When hole-type charge carriers in cubic KMgBO3 (P213) is calculated with HSE06 + spin-orbit coupling (remark: The holes are so heavy that they may hop rather than move in bands, which the calculation assumes), the thermoelectric power (TEP) at 600 K with doping of 1e+18 per cubic centimetre is 819 uV/K, the thermoelectric power (TEP) at 600 K with doping of 1e+19 per cubic centimetre is 620 uV/K, the thermoelectric power (TEP) at 600 K with doping of 1e+20 per cubic centimetre is 421 uV/K and the thermoelectric power (TEP) at 600 K with doping of 1e+21 per cubic centimetre is 219 uV/K.
When hole-type charge carriers in anti-Ruddlesden-Popper Ba4Bi2O is calculated with HSE06 + spin-orbit coupling, the thermoelectric power (TEP) at 600 K with doping of 1e+18 per cubic centimetre is 426 uV/K, the thermoelectric power (TEP) at 600 K with doping of 1e+19 per cubic centimetre is 251 uV/K and the thermoelectric power (TEP) at 600 K with doping of 1e+20 per cubic centimetre is 91 uV/K.
We ran r2SCAN + spin-orbit coupling on n-type conduction in monoclinic Y2O2(O2) (C2/m) and found that its thermoelectric power (TEP) at 600 K with doping of 1e+18 per cubic centimetre is -756 uV/K, its thermoelectric power (TEP) at 600 K with doping of 1e+19 per cubic centimetre is -558 uV/K, its thermoelectric power (TEP) at 600 K with doping of 1e+20 per cubic centimetre is -363 uV/K and its thermoelectric power (TEP) at 600 K with doping of 1e+21 per cubic centimetre is -187 uV/K.
When holes in CaScO(BO3) (Pnma) is calculated with r2SCAN + spin-orbit coupling, the thermoelectric power (TEP) at 600 K with doping of 1e+18 per cubic centimetre is 731 uV/K, the thermoelectric power (TEP) at 600 K with doping of 1e+19 per cubic centimetre is 533 uV/K, the thermoelectric power (TEP) at 600 K with doping of 1e+20 per cubic centimetre is 336 uV/K and the thermoelectric power (TEP) at 600 K with doping of 1e+21 per cubic centimetre is 148 uV/K.